Simulation summary

r2SCAN meta-GGA run on Yb₂Te₄O₁₁ [C2/c] finished: energy separation between the spin-up and spin-down valence band maxima = 0.04 eV, conduction band edge splitting ΔEc between spin channels = 3.18 eV
r²SCAN+rVV10 run on C₁₈H₂₈CoN₆O₁₂ [P1̄] finished: energy separation between the spin-up and spin-down valence band maxima = 0.39 eV, conduction band edge splitting ΔEc between spin channels = 0.00 eV
r²SCAN+U+rVV10 run on MnMo2Cl10 [P-1] finished: energy separation between the spin-up and spin-down valence band maxima = 0.03 eV, conduction band edge splitting ΔEc between spin channels = 1.21 eV
r²SCAN+U run on CoAgF₃ [P1̄] finished: energy separation between the spin-up and spin-down valence band maxima = 0.22 eV, conduction band edge splitting ΔEc between spin channels = 0.15 eV
r2SCAN meta-GGA run on EuK₂F₆ [Immm] finished: energy separation between the spin-up and spin-down valence band maxima = 0.16 eV, conduction band edge splitting ΔEc between spin channels = 3.84 eV
r²SCAN+U run on natrochalcite-type Ni₂NaH₃S₂O₁₀ finished: energy separation between the spin-up and spin-down valence band maxima = 0.55 eV, conduction band edge splitting ΔEc between spin channels = 1.56 eV
r²SCAN+U run on Ba4Sr2La2Co4O15 [Cc] finished: energy separation between the spin-up and spin-down valence band maxima = 0.05 eV, conduction band edge splitting ΔEc between spin channels = 0.07 eV
r²SCAN+U run on Ra₂NpO₁₀P₂ [C2/m] finished: energy separation between the spin-up and spin-down valence band maxima = 0.03 eV, conduction band edge splitting ΔEc between spin channels = 0.42 eV
r²SCAN+U run on Sr2InPuO6 [P21/c] finished: energy separation between the spin-up and spin-down valence band maxima = 0.59 eV, conduction band edge splitting ΔEc between spin channels = 0.49 eV
r²SCAN+U run on Y3MoO7 [C2221] finished: energy separation between the spin-up and spin-down valence band maxima = 1.14 eV, conduction band edge splitting ΔEc between spin channels = 0.53 eV
r²SCAN+U run on CoTi₃Sn₂P₆O₂₄ [P1] finished: energy separation between the spin-up and spin-down valence band maxima = 0.44 eV, conduction band edge splitting ΔEc between spin channels = 0.00 eV
r²SCAN+U run on Mn₄O₇ [P1̄] finished: energy separation between the spin-up and spin-down valence band maxima = 1.53 eV, conduction band edge splitting ΔEc between spin channels = 1.48 eV
r²SCAN+U run on Mn2P5O16 [P2/c] finished: energy separation between the spin-up and spin-down valence band maxima = 1.61 eV, conduction band edge splitting ΔEc between spin channels = 2.43 eV
r²SCAN+U run on NiP₄O₁₁ [P2₁/c] finished: energy separation between the spin-up and spin-down valence band maxima = 0.27 eV, conduction band edge splitting ΔEc between spin channels = 0.54 eV
r2SCAN meta-GGA run on EuF₂ [Fm3̄m] finished: energy separation between the spin-up and spin-down valence band maxima = 7.17 eV, conduction band edge splitting ΔEc between spin channels = 0.52 eV
r²SCAN+U run on Mn3V2O8 [Cmce] finished: energy separation between the spin-up and spin-down valence band maxima = 0.29 eV, conduction band edge splitting ΔEc between spin channels = 0.09 eV
r²SCAN+U run on NiCo2Ti3(PO4)6 [R3] finished: energy separation between the spin-up and spin-down valence band maxima = 0.11 eV, conduction band edge splitting ΔEc between spin channels = 0.00 eV
r²SCAN+U run on NiMn2SnO6 [P1] finished: energy separation between the spin-up and spin-down valence band maxima = 1.23 eV, conduction band edge splitting ΔEc between spin channels = 1.84 eV
r²SCAN+rVV10 run on C₈H₈Cl₂CoN₂S₂ [C2/c] finished: energy separation between the spin-up and spin-down valence band maxima = 0.39 eV, conduction band edge splitting ΔEc between spin channels = 0.43 eV
r²SCAN+rVV10 run on C₂₈H₂₄CoN₁₈ [P1̄] finished: energy separation between the spin-up and spin-down valence band maxima = 0.45 eV, conduction band edge splitting ΔEc between spin channels = 1.53 eV
r²SCAN+U run on MgMn₅TiP₆O₂₄ [P1] finished: energy separation between the spin-up and spin-down valence band maxima = 0.58 eV, conduction band edge splitting ΔEc between spin channels = 0.53 eV
r²SCAN+U+rVV10 run on CsTl2MoCl6 [P21/c] finished: energy separation between the spin-up and spin-down valence band maxima = 0.65 eV, conduction band edge splitting ΔEc between spin channels = 0.26 eV
r²SCAN+U run on CoSr₂O₄ [P1] finished: energy separation between the spin-up and spin-down valence band maxima = 0.52 eV, conduction band edge splitting ΔEc between spin channels = 0.04 eV
r²SCAN+U run on RhNiRbF₆ [P312] finished: energy separation between the spin-up and spin-down valence band maxima = 0.01 eV, conduction band edge splitting ΔEc between spin channels = 0.00 eV